Calculations on the 189Os Mössbauer spectrum of AcOs2Si2 (No. 139) with DFT-r2SCAN yield a δ(Os) relative to the ¹⁸⁹Ir source of 0.24 mm/s.